First-principles data

crystal & space group & theory & remark & result \\
\hline
Sc$_{3}$AlO$_{6}$ & No. 36 & r2SCAN meta-GGA & - & cell volume V (40 atoms) 434.8 Å³ \\
LaAg2Al2 & I4/mmm & HSE06 hybrid DFT & - & cell volume V 216.4 Å³; number of formula units Z 2 \\
4H hexagonal Ag & - & DFT (PBE) & - & cell volume V (4 atoms) 71.36 Å³; volume per atom 17.84 Å³ \\
Ni$_{2}$OSe & No. 166 & DFT-LDA & - & cell volume V (hexagonal axes, Z = 3) 134.4 Å³ \\
PbTiO$_{2}$S & No. 38 & optB86b-vdW & - & cell volume V 157.8 Å³; number of formula units Z 2; volume per atom 15.78 Å³ \\
Nb$_{3}$Co$_{8}$ & No. 12 & DFT (PBE) & - & cell volume V (22 atoms) 274.1 Å³; volume per atom 12.46 Å³ \\
HfNiRhSn & No. 216 & r2SCAN meta-GGA & - & cell volume V 257.3 Å³; number of atoms in the cell 16 \\
AuInZrS3 & Cmcm & r2SCAN meta-GGA & - & cell volume V (Z = 4) 548.4 Å³ \\
TiIrSi$_{2}$ & No. 123 & DFT (PBE) & - & cell volume V 55.60 Å³; number of atoms in the cell 4 \\
AlAs & - & GFN1-xTB (tight binding) & - & cell volume V (Z = 4) 173.3 Å³ \\
rock salt GeC & - & r2SCAN meta-GGA & - & cell volume V 82.22 Å³; number of atoms in the cell 8; volume per atom 10.28 Å³ \\
U$_{2}$N$_{2}$S & No. 164 & r2SCAN meta-GGA & doubtful & cell volume V (5 atoms) 85.15 Å³ \\
C16H11BrO & P1 & PET-OMAD-S+D3(BJ) (machine-learned potential) & - & cell volume V (Z = 1) 286.4 Å³ \\
Na$_{3}$CrF$_{7}$ & No. 8 & PBE+U & - & cell volume V (Z = 2) 290.4 Å³ \\
GaAl$_{2}$N$_{3}$ & No. 139 & HSE06 hybrid DFT & - & cell volume V 103.2 Å³; number of atoms in the cell 12; volume per atom 8.600 Å³ \\
Mg$_{2}$CuO$_{3}$ & No. 71 & SevenNet-l3i5 (machine-learned potential) & - & cell volume V 115.9 Å³; number of formula units Z 2 \\
Ca$_{7}$VN$_{6}$ & No. 60 & r2SCAN meta-GGA & - & cell volume V 888.7 Å³; number of atoms in the cell 56 \\
Fe$_{5}$Si$_{3}$ & No. 140 & DFT (PBEsol) & - & cell volume V (32 atoms) 347.8 Å³ \\
YInGa$_{2}$O$_{6}$ & No. 8 & SevenNet-l3i5 (machine-learned potential) & - & cell volume V (20 atoms) 256.1 Å³ \\
Mo$_{3}$Ag$_{2}$Si$_{5}$ & No. 66 & r2SCAN meta-GGA & - & cell volume V (Z = 8) 1330 Å³ \\
Fe$_{2}$Co$_{3}$Pt$_{3}$ & No. 47 & DFT (PBE) & - & cell volume V (8 atoms) 104.9 Å³ \\
CdY$_{2}$PbO$_{6}$ & No. 146 & r2SCAN+rVV10 & - & cell volume V (hexagonal axes) 426.2 Å³; number of formula units Z 3; volume per atom 14.21 Å³ \\
Li$_{2}$SnSe$_{3}$ & No. 9 & r2SCAN meta-GGA & - & cell volume V 618.7 Å³; number of atoms in the cell 24; volume per atom 25.78 Å³ \\
CSe$_{2}$ & No. 64 & HSE06+D3 & - & cell volume V 395.4 Å³; number of formula units Z 4 \\
Sc$_{6}$Pd$_{2}$Ga$_{3}$Sn & No. 107 & HSE06 hybrid DFT & - & cell volume V (Z = 2) 463.5 Å³ \\
rutile TiO$_{2}$ & No. 136 & DFT (PBEsol) & - & cell volume V 62.30 Å³; number of formula units Z 2 \\
Nb$_{4}$SiC$_{3}$ & No. 194 & r2SCAN meta-GGA & - & cell volume V (Z = 2) 201.2 Å³ \\
Sc$_{4}$TcRuCdAl & No. 123 & r2SCAN meta-GGA & - & cell volume V 296.6 Å³; number of formula units Z 2 \\
Li$_{4}$AlRuO$_{6}$ & No. 5 & r2SCAN meta-GGA & - & cell volume V 204.5 Å³; number of formula units Z 2; volume per atom 8.520 Å³ \\
CaMgSe$_{2}$ & No. 166 & DFT (PBEsol) & - & cell volume V (hexagonal axes, 12 atoms) 272.1 Å³ \\
HIO$_{3}$ & No. 19 & r2SCAN+D4 & - & cell volume V (20 atoms) 256.6 Å³ \\
TiReSi & No. 189 & r2SCAN meta-GGA & - & cell volume V 128.4 Å³; number of atoms in the cell 9 \\